DFT results

TaCl4 in C2/m | optB88-vdW | cell volume (Z = 4): 489.8 Å³
1T-TiSe2 in P-3m1 | vdW-DF | cell volume: 73.54 Å³ | number of formula units Z: 1
γ-TiAl in P4/mmm | DFT (r2SCAN) | cell volume: 32.10 Å³ | number of atoms in the cell: 2
RuMoSi4 in P4/mmm | DFT-PBEsol | cell volume: 89.02 Å³ | number of atoms in the cell: 6
Mg2Zr3TiO10 in Cm | SevenNet-0+D3(BJ) (machine-learned potential) | cell volume: 420.3 Å³ | number of atoms in the cell: 32
Sn4AsSe3 in Pm-3m | r²SCAN+rVV10 | cell volume: 206.4 Å³ | number of formula units Z: 1
Hf2ZrInC in P4/mmm | DFT-PBEsol | cell volume (5 atoms): 90.40 Å³
SrMg2Ge in Cmcm | DFT (r2SCAN) | cell volume: 409.0 Å³ | number of atoms in the cell: 16
Nb3WO6 in R3 | hybrid DFT (HSE06) | cell volume (hexagonal axes, 30 atoms): 333.7 Å³ | volume per atom: 11.12 Å³
Cu2InAlO4 in P2/m | SevenNet-l3i5 (machine-learned potential) | cell volume: 97.09 Å³ | number of formula units Z: 1
NaV2Cr3O8 in Cm | PBE+U | cell volume (Z = 2): 319.8 Å³
CrO(PO4) in P4/n | r²SCAN+rVV10 | cell volume: 152.3 Å³ | number of formula units Z: 2
Rb8Mo3O12(AsO4) in P-1 | DFT (r2SCAN) | cell volume (Z = 2): 1127 Å³
HgTe in F-43m | rSCAN | cell volume (8 atoms): 285.7 Å³
MoSi2-type Au2Al in I4/mmm | DFT (LDA) | cell volume (Z = 2): 95.57 Å³
Co3NiH in Pm-3m | DFT-PBEsol | cell volume: 43.55 Å³ | number of formula units Z: 1
RhSeI in P63mc | rev-vdW-DF2 | cell volume: 146.5 Å³ | number of formula units Z: 2
Rh4PtAl5 in P4/mmm | DFT-PBEsol | cell volume (Z = 1): 133.8 Å³
Cs2KCl3 in Cmcm | r²SCAN+rVV10 | cell volume (Z = 4): 823.4 Å³ | volume per atom: 34.31 Å³
MnPbTeO6 in P312 | hybrid DFT (HSE06) (remark: not the ground state) | cell volume: 122.6 Å³ | number of atoms in the cell: 9
BaLaS2F in P4/nmm | PET-MAD-S 1.6 (machine-learned potential) | cell volume: 260.4 Å³ | number of atoms in the cell: 10
NaAlGe in F-43m | MACE-MPA-0 (machine-learned potential) | cell volume (12 atoms): 260.5 Å³
LaVO2S in P4/mmm | DFT-PBE | cell volume: 74.80 Å³ | number of formula units Z: 1
ordered TiS1.5Se0.5 in P3m1 | PBE+D3(BJ) | cell volume: 111.9 Å³ | number of atoms in the cell: 6
Ba2Mg3Si4 in C2/m | DFT (r2SCAN) | cell volume: 874.1 Å³ | number of atoms in the cell: 36
TlAsO4 in I41/a | r²SCAN+rVV10 | cell volume (24 atoms): 277.9 Å³
HfNi2B2 in I4/mmm | PET-OMat-S (machine-learned potential) | cell volume: 102.7 Å³ | number of formula units Z: 2 | volume per atom: 10.27 Å³
ScHfRuIr in F-43m | DFT (r2SCAN) | cell volume (16 atoms): 267.7 Å³
Hf2AlN in R-3m | DFT (r2SCAN) | cell volume (hexagonal axes): 188.4 Å³ | number of atoms in the cell: 12 | volume per atom: 15.70 Å³
Ti3Zn2In in Cmmm | r²SCAN+D3(BJ) | cell volume: 195.8 Å³ | number of formula units Z: 2
GdRh2GeSi in P4/nmm | DFT (r2SCAN) | cell volume: 169.9 Å³ | number of atoms in the cell: 10 | volume per atom: 16.99 Å³
IrPt in P-6m2 | PET-OMat-S (machine-learned potential) | cell volume (Z = 1): 30.24 Å³